C46H44N6Se2 in P-1 by r2SCAN+D3(BJ) (remark: doubtful) -> mean electronic relative permittivity 4.975, long-wavelength refractive index (mean over directions) 2.230
C₄N₅Se₃ in P1̄, P = 4.5 GPa by LDA -> theoretical band gap 0.0 eV
Er₁₂Os₇ in P3̄ by r2SCAN -> energy of formation -0.4 eV per atom
AgMg₂InS₄ in I4̄2m by r2SCAN (remark: signs depend on the cell's orientation) -> piezoelectric strain coefficient (d14) -10.3 pC/N, piezoelectric strain coefficient (d36) -11.1 pC/N